Computed values

Ga5Al2SbAs6 (#160) by DFT (PBEsol) => volume per atom 23.5 Å³/atom
Ca3Al2Ge2 (C2/m) by r2SCAN meta-GGA => reflection dip wavelength λ_dip 570 nm, reflectance at the dip 42 %